Computed values

crystal & space group & functional & result \\
\hline
Li2CoO3 & #36 & r²SCAN+U & conventional cell volume (24 atoms) 255.4 Å³; volume per atom 10.64 Å³ \\
Ra6AgS5 & #11 & r²SCAN+rVV10 & unit cell volume 889.0 Å³; number of formula units Z 2; volume per atom 37.04 Å³ \\
Ba4Fe2Te5I4 & #87 & r²SCAN+rVV10 & unit cell volume (Z = 2) 1119 Å³ \\
MgZrF6 (magnesium hexafluorozirconate) & #149 & r²SCAN & unit cell volume 105.4 Å³; number of formula units Z 1 \\
La5Mg2Mn3O15 & #2 & r²SCAN+U & volume of the conventional unit cell 588.0 Å³; number of formula units Z 2 \\
Co6Al3Ga5 & #6 & MACE-MPA-0 (machine-learned potential) & volume of the conventional unit cell 183.3 Å³; number of formula units Z 1 \\
K2LiIrH6 & #164 & HSE & unit cell volume 142.1 Å³; number of atoms in the cell 10; volume per atom 14.21 Å³ \\
Ca6CuAg5 & #65 & r²SCAN & conventional cell volume (Z = 2) 589.2 Å³ \\
TaPtS4 & #10 & r²SCAN+D3(BJ) & conventional cell volume 119.2 Å³; number of formula units Z 1 \\
Ti2RuAl & #71 & GGA-PBEsol & cell volume V 119.3 Å³; number of formula units Z 2; volume per atom 14.92 Å³ \\
CsNaS3 & Cmc21 & HSE & unit cell volume (Z = 4) 582.8 Å³ \\
Hf3Ti3CoSb2 & P-62m & SG4 & unit cell volume (Z = 1) 166.8 Å³ \\